Task: estimate the optB88-vdW result for Ni2AuAg3 [P4/mmm].
Answer: volume of the conventional unit cell (Z = 1) 92.07 Å³

Task: estimate the PBEsol result for tetragonal Cd2Zn2SeTe3 [P-4m2].
Answer: unit-cell volume 235.4 Å³ and number of formula units Z 1

Task: estimate the N12 result for tetragonal Cu2AlFeS4 [I-4].
Answer: cell volume V (Z = 2) 283.1 Å³

Task: estimate the rVV10 result for trigonal HfMo3S5Te3 [P3m1].
Answer: unit cell volume 263.4 Å³, number of atoms in the cell 12 and volume per atom 21.95 Å³

Q: What does r²SCAN give for tetragonal Pd2CuAu [P4/mmm]?
A: The unit cell volume (Z = 1) is 59.16 Å³ and the volume per atom is 14.79 Å³.

Task: estimate the PBE result for orthorhombic BeF2 [Amm2].
Answer: conventional cell volume 608.1 Å³ and number of formula units Z 10

Q: What does OFR2 give for tetragonal ordered Cs0.5Rb0.5LiSe [P4mm]?
A: The cell volume is 161.8 Å³, the number of atoms in the cell is 6 and the volume per atom is 26.97 Å³.

Task: estimate the r²SCAN result for hexagonal SrIrGe [P6_3/mmc].
Answer: unit cell volume (6 atoms) 141.8 Å³ and volume per atom 23.64 Å³

Task: estimate the r²SCAN+rVV10 result for monoclinic Cs3Rb2NaCl6 [C2/m].
Answer: unit cell volume 850.1 Å³ and number of atoms in the cell 24

Q: What does r²SCAN give for Sc4In3N7 [C2/m]?
A: The unit cell volume (28 atoms) is 333.8 Å³.

Q: What does PBEsol give for trigonal YAlSi2 [P-3m1]?
A: The unit cell volume (Z = 2) is 153.4 Å³.

Q: What does PBEsol give for rhombohedral ordered InAs0.4Sb0.6 [R3m]?
A: The conventional cell volume (hexagonal axes, 30 atoms) is 961.9 Å³.

Task: estimate the PET-MAD-S 1.6 (machine-learned potential) result for LuNbO4 [C2/m].
Answer: volume of the unit cell 354.0 Å³ and number of atoms in the cell 24

Q: What does PBEsol give for tetragonal Fe4Pd5 [I4/mmm]?
A: The cell volume is 240.9 Å³ and the number of atoms in the cell is 18.

Q: What does PET-OMat-S (machine-learned potential) give for tetragonal ordered Sn0.5Ge0.5O2 [I4_1/a]?
A: The volume of the unit cell is 259.5 Å³ and the number of atoms in the cell is 24.

Task: estimate the PET-OMat-S (machine-learned potential) result for cubic LuMn6Se8 [Fm-3m] (remark: not the ground state).
Answer: cell volume 1784 Å³ and number of atoms in the cell 60